Calculations on Cd7MgTe8(110) [F-43m] (outermost layer Cd4Te4, subsurface MgCd3Te4, from the bulk band edges) with HSE06 hybrid DFT yield a CBM depth below vacuum of 4.1 eV.
With r2SCAN meta-GGA, we obtain for Y2HfO5 [C2/c] a mean polar LO phonon energy of 70 meV.
With r2SCAN+U, we obtain for CaCu3V4O12 [R-3] a μ_0M_s of 0.060 T and a spin polarization at EF of 100 %.
With r2SCAN meta-GGA, we obtain for Al3Au2Ca [C2/m] a Fermi-level density of states of 0.39 per eV per atom.
With r2SCAN meta-GGA, we obtain for InY3B [Pm-3m] a λ at the reflectance dip of 560 nm and a reflectance at the local minimum of the reflection spectrum of 34 %.
Calculations on a two-dimensional structure of V2ZrHfS8 [C2/m] (2 monolayers) with PBEsol+DMFT yield a largest screened d-shell local moment in the paramagnetic phase of 0.883 Bohr magnetons, a max. d-shell μ_inst of 1.899 Bohr magnetons and a quasi-particle mass in units of the bare band mass of 1.936.
Calculations on the β-Ga2O3–β-AlIn0.25Ga0.75O3 heterointerface (substrate: β-AlIn0.25Ga0.75O3(001)) with a dielectric-dependent hybrid + SOC yield a conduction-band offset (β-AlIn0.25Ga0.75O3 minus β-Ga2O3) of 0.517 eV, a calculated bandgap of β-Ga2O3 of 5.100 eV and a calculated bandgap of β-AlIn0.25Ga0.75O3 of 5.753 eV.
With HSE06 hybrid DFT, we obtain for amorphous silicon scandium aluminum oxynitride (Sc/(Si+Sc+Al) = 0.29, Al/(Si+Sc+Al) = 0.08, N/(N+O) = 0.17) (remark: a learned potential made the glass) a calculated electronic gap counting tail states of 4.566 eV.